DFT-PBEsol run on NbVO5 (Cm, #8) finished: conventional cell volume (14 atoms) = 181.6 Å³
r2SCAN+D3(BJ) run on ordered In0.5Al0.25Ga0.25S (Cm, #8) finished: conventional cell volume (16 atoms) = 374.6 Å³, volume per atom = 23.41 Å³
r2SCAN+rVV10 run on NaMgBi2 (I4/mmm, #139) finished: conventional cell volume (Z = 4) = 480.0 Å³, volume per atom = 30.00 Å³
PBE+U run on KScNiF6 (Imma) finished: conventional cell volume = 603.0 Å³, number of formula units Z = 4, volume per atom = 16.75 Å³
r2SCAN+rVV10 run on Pb2Te3 (R-3m, #166) finished: conventional cell volume (hexagonal axes) = 500.9 Å³, number of atoms in the cell = 15
DFT-PBEsol run on InGeO3 (P-31m, #162) finished: conventional cell volume (10 atoms) = 146.4 Å³, volume per atom = 14.64 Å³
DFT-r2SCAN run on CaCuTeF (P4/nmm, #129) finished: conventional cell volume = 151.1 Å³, number of atoms in the cell = 8, volume per atom = 18.88 Å³
DFT-r2SCAN run on ScRh2In (I4/mmm) finished: conventional cell volume = 261.6 Å³, number of atoms in the cell = 16
DFT-r2SCAN run on iron pyrite (FeS2) finished: conventional cell volume (Z = 4) = 157.7 Å³, volume per atom = 13.14 Å³
DFT-PBEsol run on ZnS (zinc sulphide) (P42/mnm, #136) finished: conventional cell volume (Z = 4) = 162.2 Å³, volume per atom = 20.27 Å³
r2SCAN+rVV10 run on C20H16Cd2N10O16 (P-1) finished: conventional cell volume (64 atoms) = 621.4 Å³, volume per atom = 9.710 Å³
DFT-PBE run on Sn3Sb4 (P63/m, #176) finished: conventional cell volume = 560.4 Å³, number of formula units Z = 2